[r2SCAN] Ru2HfGa (P4/mmm): size of the Hf NMR quadrupolar coupling C_Q = 184 MHz, highest Hf NQR frequency = 39.5 MHz, gallium electric field gradient (V_zz) = 3.20 ×10²¹ V/m², (V_xx − V_yy)/V_zz at the Ga site = 0.00, size of the Ga NMR quadrupolar coupling C_Q = 13.2 MHz, highest Ga NQR frequency = 6.62 MHz
[r2SCAN] Sr-Pt-Zn compound SrPtZn (P4/nmm): size of the Zn NMR quadrupolar coupling C_Q = 1.54 MHz, highest Zn NQR frequency = 0.463 MHz
[r2SCAN] Sc2NiAl (P4/mmm): size of the Ni NMR quadrupolar coupling C_Q = 0.441 MHz, highest Ni NQR frequency = 0.221 MHz, aluminum electric field gradient (V_zz) = -0.68 ×10²¹ V/m², (V_xx − V_yy)/V_zz at the Al site = 0.00, size of the Al NMR quadrupolar coupling C_Q = 2.41 MHz, highest Al NQR frequency = 0.722 MHz
[r2SCAN] Ga2RhNiCo2Mn2 (P-4m2): size of the Ga NMR quadrupolar coupling C_Q = 7.64 MHz, highest Ga NQR frequency = 4.18 MHz
[r2SCAN] Y-Sc-Cu compound Y2ScCu (P4mm): size of the Cu NMR quadrupolar coupling C_Q = 1.22 MHz, highest Cu NQR frequency = 0.612 MHz
[r²SCAN+rVV10] CaMg2BiP (P3m1): size of the Bi NMR quadrupolar coupling C_Q = 230 MHz, highest Bi NQR frequency = 38.4 MHz, phosphorus electric field gradient (V_zz) = -1.64 ×10²¹ V/m², (V_xx − V_yy)/V_zz at the P site = 0.00
[r2SCAN] Sr-Ir-Cu compound Sr2Ir2Cu (Immm): size of the Cu NMR quadrupolar coupling C_Q = 28.4 MHz, highest Cu NQR frequency = 14.9 MHz
[r²SCAN+rVV10] nickel chromium telluride NiCrTe4 (P2/m): size of the Cr NMR quadrupolar coupling C_Q = 3.33 MHz, highest Cr NQR frequency = 1.69 MHz
[r2SCAN] Ti5NbSb2 (P-4m2): size of the Sb NMR quadrupolar coupling C_Q = 9.28 MHz, highest Sb NQR frequency = 2.50 MHz
[r²SCAN+rVV10] RbMn3Sb5 (P6/mmm): size of the Mn NMR quadrupolar coupling C_Q = 43.9 MHz, highest Mn NQR frequency = 13.1 MHz
[r2SCAN] lanthanum palladium copper arsenide La2Pd4CuAs3 (P-4m2): size of the Cu NMR quadrupolar coupling C_Q = 18.0 MHz, highest Cu NQR frequency = 8.99 MHz
[r2SCAN] hafnium copper silicide HfCuSi2 (P4/nmm): size of the Cu NMR quadrupolar coupling C_Q = 4.91 MHz, highest Cu NQR frequency = 2.45 MHz
[r2SCAN] Sc2ZrSi2 (P4/mbm): size of the Zr NMR quadrupolar coupling C_Q = 38.8 MHz, highest Zr NQR frequency = 11.6 MHz, silicon electric field gradient (V_zz) = -2.45 ×10²¹ V/m², (V_xx − V_yy)/V_zz at the Si site = 0.56
[r2SCAN] NiZrBC (P4/nmm): size of the Ni NMR quadrupolar coupling C_Q = 11.2 MHz, highest Ni NQR frequency = 5.60 MHz, boron electric field gradient (V_zz) = -1.42 ×10²¹ V/m², (V_xx − V_yy)/V_zz at the B site = 0.00, size of the B NMR quadrupolar coupling C_Q = 1.40 MHz, highest B NQR frequency = 0.698 MHz
[r2SCAN] Sc-Cu-Ga compound Sc8CuGa2 (C2/m): size of the Ga NMR quadrupolar coupling C_Q = 14.6 MHz, highest Ga NQR frequency = 8.13 MHz
[r²SCAN+rVV10] ordered Rb0.5Na0.5GaCl4 (R-3): size of the Na NMR quadrupolar coupling C_Q = 0.202 MHz, highest Na NQR frequency = 0.101 MHz, gallium electric field gradient (V_zz) = -0.20 ×10²¹ V/m², (V_xx − V_yy)/V_zz at the Ga site = 0.00, size of the Ga NMR quadrupolar coupling C_Q = 0.838 MHz, highest Ga NQR frequency = 0.419 MHz